First-principles data

Bi3PS3Te3 in Pm was studied in r2SCAN+rVV10, where its mean distance between the phosphorus site and the 6 closest atoms equals 2.768 Å.
Within r2SCAN+D3(BJ), Te2AsPCl2 in Cm is found to have a mean distance between the phosphorus site and the 6 closest atoms of 2.795 Å.